compound  symmetry  theory  remark  result
BeH2P2O5  I213, cubic  r²SCAN+rVV10  -  unit cell volume (120 atoms) 3006 Å³
Rh3GdSi2  Imma, orthorhombic  r2SCAN  -  unit cell volume 379.9 Å³; number of atoms in the cell 24
Zn6Be2S6TeSe  Pm, monoclinic  SevenNet-l3i5 (machine-learned potential)  -  volume of the conventional unit cell 326.2 Å³; number of atoms in the cell 16; volume per atom 20.39 Å³
Mo3Ti2NbN6  P3m1, trigonal  SevenNet-l3i5 (machine-learned potential)  -  unit cell volume (12 atoms) 122.6 Å³
Sn4Cu3Au  P2/m, monoclinic  PBE  -  cell volume 166.9 Å³; number of atoms in the cell 8; volume per atom 20.86 Å³
NaH2BS3O12  C2  r²SCAN+rVV10  -  cell volume V (38 atoms) 544.9 Å³; volume per atom 14.34 Å³
SnSiO4  P21/c  r2SCAN  -  cell volume V 117.1 Å³; number of formula units Z 2; volume per atom 9.760 Å³
Al2LaSi2  P-3m1, trigonal  MS2  -  unit cell volume (5 atoms) 107.3 Å³
GaSnTlF6  P3, trigonal  r²SCAN+rVV10  -  cell volume (9 atoms) 137.0 Å³
Nb2Ru2Ba3O12  P4/mmm, tetragonal  r2SCAN  -  volume of the conventional unit cell (19 atoms) 256.7 Å³
TiTaN2  Imm2, orthorhombic  vdW-DF-cx  -  volume of the conventional unit cell (Z = 2) 81.40 Å³; volume per atom 10.18 Å³
AlGaO3  R3c, rhombohedral  PET-OMAD-S (machine-learned potential)  -  cell volume (hexagonal axes) 273.4 Å³; number of formula units Z 6; volume per atom 9.115 Å³
InSbS3  R3m, rhombohedral  LDA  -  unit cell volume (hexagonal axes, Z = 3) 333.0 Å³
SnTlI3  Cmcm, orthorhombic  r²SCAN+rVV10  -  cell volume 788.0 Å³; number of formula units Z 4
double perovskite WMnBa2O6  -  MACE-MPA-0 (machine-learned potential)  not the ground state  conventional cell volume 585.2 Å³; number of atoms in the cell 40
Cd3SSeTe  Cc, monoclinic  Stillinger-Weber (force field)  -  cell volume V 687.0 Å³; number of formula units Z 4
ZrNiBi  F-43m  r2SCAN  -  volume of the conventional unit cell 243.0 Å³; number of atoms in the cell 12
AlAgLi2  Fm-3m, cubic  PET-OMat-S (machine-learned potential)  -  unit-cell volume 247.0 Å³; number of formula units Z 4
Pt2RhCo5  P3m1, trigonal  r2SCAN  -  unit cell volume (Z = 1) 101.2 Å³
Sn3TlAuNa4  Cc, monoclinic  PBE  -  conventional cell volume (36 atoms) 1079 Å³; volume per atom 29.97 Å³
ZrWHf2N4  P-3m1  PBEsol  -  conventional cell volume 90.83 Å³; number of atoms in the cell 8; volume per atom 11.35 Å³
InGaAsBi  R3m  r²SCAN+SOC  -  unit cell volume (hexagonal axes) 363.4 Å³; number of formula units Z 3
Ni7Ti2O11  C2/m  r²SCAN+U  -  volume of the unit cell (Z = 2) 395.6 Å³
TcTeSe  F-43m  r²SCAN+rVV10  -  unit cell volume (48 atoms) 1070 Å³